DFT results

PET-OMAD-S (machine-learned potential) run on MoZn₂Al in P4/mmm finished: unit cell volume (Z = 1) = 56.16 Å³
DFT (PBE) run on Zr3Ti5Si8 in Pmm2 finished: unit cell volume = 258.4 Å³, number of formula units Z = 1
r2SCAN+rVV10 run on C2H10N2O12S4Zn3 in C2/c finished: unit cell volume = 1381 Å³, number of atoms in the cell = 132
r2SCAN meta-GGA run on Zr₂RhZn₁₆ in R3m finished: unit cell volume (hexagonal axes) = 835.6 Å³, number of atoms in the cell = 57
r2SCAN+U run on Tl3CdNi2F9 in P-3m1 finished: unit cell volume (Z = 1) = 220.2 Å³, volume per atom = 14.68 Å³
DFT (PBEsol) run on Cd2HgZn2S5 in R3m finished: unit cell volume (hexagonal axes, 30 atoms) = 676.3 Å³
PET-OMat-S (machine-learned potential) run on NbTaSi₂ in P4/mmm finished: unit cell volume = 68.84 Å³, number of formula units Z = 1
DFT (PBEsol) run on scandium fluoride (ScF₃) in Pnma finished: unit cell volume = 170.1 Å³, number of formula units Z = 4